Within hybrid DFT (HSE06), CrMoSi₃C₅ in R3m, rhombohedral is found to have a volume of the unit cell (hexagonal axes, 30 atoms) of 330.5 Å³.
Cr4Co3IrC2 in Cm was studied in DFT (PBEsol), where its conventional cell volume (20 atoms) equals 203.0 Å³ and its volume per atom equals 10.15 Å³.
Within DFT (r2SCAN), HfWO₅ in Pmc2₁, orthorhombic is found to have a conventional cell volume (14 atoms) of 227.8 Å³.
Ti₃STe₅ in P3m1, trigonal was studied in rVV10, where its cell volume (Z = 1) equals 240.3 Å³.